formula  symmetry  theory  largest atomic magnetic moment [μ_B]  saturation magnetization [T]  abs((N_↑ − N_↓)/(N_↑ + N_↓)) at EF [%]  energy by which FM order is favored over the best competing order [meV per magnetic atom]
TcMn2  Cmcm  r²SCAN  3.58  0.85  55  -112.5